DFT results

## tetragonal Mo1 O6 Ta2 [P42/mnm]
r2SCAN+U results
electron effective mass in the ab plane: 1.2 mₑ
electron effective mass along c: 1.0 mₑ

## trigonal Cl2 Er2 Ge1 [P-3m1]
r2SCAN+rVV10 results
electron effective mass in the ab plane: 0.21 mₑ
electron effective mass along c: 0.99 mₑ

## monoclinic F5 Sb1 [C2/c]
r2SCAN+rVV10 results
electron effective mass m_e* at 3° to [101]: 0.74 mₑ
electron effective mass along [010]: 0.93 mₑ
electron mass 21° off the a-axis: 0.94 mₑ

## Y2HfSe5 [Pnma]
DFT (r2SCAN) results
electron effective mass along [010]: 0.48 mₑ
electron effective mass along c: 0.82 mₑ
electron mass parallel to the a-axis: 1.3 mₑ

## orthorhombic Ni1 Pa1 Rb1 S3 [Cmcm]
DFT (r2SCAN) results
electron mass parallel to the a-axis: 4.5 mₑ

## rhombohedral Br6 Ca1 Mn1 Rb2 [R-3]
r2SCAN+U+rVV10 results
electron effective mass in the ab plane: 4.4 mₑ

## orthorhombic B2 Ca1 O5 Sr1 [Pbca]
DFT (r2SCAN) results
electron effective mass along c: 0.50 mₑ
electron mass parallel to the a-axis: 0.52 mₑ
electron effective mass along [010]: 0.60 mₑ

## triclinic Fe1 Li4 O12 Sb1 W2 [P1]
r2SCAN+U results
electron mass 14° off the a-axis: 0.80 mₑ
electron effective mass at 17° from the b axis: 0.89 mₑ
m_e* at 19° from the ab-plane normal: 1.1 mₑ

## monoclinic Ac2 Mg1 O6 Zr1 [P21/c]
DFT (r2SCAN) results
electron effective mass along [010]: 1.5 mₑ
effective electron mass at 3° to the c direction: 1.5 mₑ
conduction-band effective mass 3° off the bc-plane normal: 9.4 mₑ

## tetragonal Cl4 I2 K2 Zr1 [I4/mmm]
r2SCAN+rVV10 results
electron effective mass in the ab plane: 2.7 mₑ
electron effective mass along c: 0.99 mₑ

## tetragonal Ge1 K2 Mn1 Se4 [I-42m]
r2SCAN+rVV10 results
electron effective mass in the ab plane: 0.67 mₑ
electron effective mass along c: 0.83 mₑ

## monoclinic ordered Rb2Mg0.5Cd0.5Pb [C2/m]
DFT (r2SCAN) results
effective electron mass at 13° to the c direction: 0.16 mₑ
electron effective mass along [010]: 0.20 mₑ
conduction-band effective mass 13° off the bc-plane normal: 0.39 mₑ

## orthorhombic Ni1 O4 Ti1 Zn1 [Imma]
r2SCAN+U results
electron mass parallel to the a-axis: 0.97 mₑ
electron effective mass along [010]: 1.1 mₑ
electron effective mass along c: 2.5 mₑ

## Zn2GaCr3Se8 [R-3m]
DFT (r2SCAN) results
electron effective mass in the ab plane: 0.22 mₑ
electron effective mass along c: 0.28 mₑ

## monoclinic K1 Rb1 S3 Si1 [C2/m]
r2SCAN+rVV10 results
electron effective mass m_e* at 19° to [101]: 0.65 mₑ
electron effective mass along [010]: 0.70 mₑ
electron effective mass m_e* at 3° to [10−1]: 3.1 mₑ

## orthorhombic B1 K1 Na2 O3 [Pmmn]
DFT (r2SCAN) results
electron effective mass along [010]: 0.45 mₑ
electron effective mass along c: 0.54 mₑ
electron mass parallel to the a-axis: 0.59 mₑ

## wurtzite CuH
DFT (r2SCAN) results
electron effective mass in the ab plane: 2.8 mₑ
electron effective mass along c: 0.15 mₑ

## InGaIrO6 [P-31c]
DFT (r2SCAN) results
electron effective mass in the ab plane: 2.1 mₑ
electron effective mass along c: 4.3 mₑ

## Cs5AsS4Cl2 [Amm2]
r2SCAN+rVV10 results
electron effective mass along [010]: 0.99 mₑ
electron effective mass along c: 1.1 mₑ

## Mg2Co3O8 [P63mc]
r2SCAN+U results
electron effective mass in the ab plane: 1.9 mₑ

## hexagonal Ba3 Fe2 O9 Pt1 [P63mc]
r2SCAN+U results
electron effective mass in the ab plane: 1.7 mₑ
electron effective mass along c: 33 mₑ

## monoclinic Ir1 Na1 Nd2 O6 [P21/c]
DFT (r2SCAN) results
effective electron mass at 5° to the c direction: 5.6 mₑ
conduction-band effective mass 5° off the bc-plane normal: 15 mₑ
electron effective mass along [010]: 37 mₑ

## NaHf2N3 [Cmcm]
DFT (r2SCAN) results
electron effective mass along [010]: 0.21 mₑ
electron effective mass along c: 0.24 mₑ
electron mass parallel to the a-axis: 2.5 mₑ

## monoclinic Cu1 Hg1 O4 P1 [C2/m]
DFT (r2SCAN) results
electron effective mass along [010]: 3.3 mₑ
electron mass 5° off the a-axis: 3.7 mₑ
m_e* at 5° from the ab-plane normal: 40 mₑ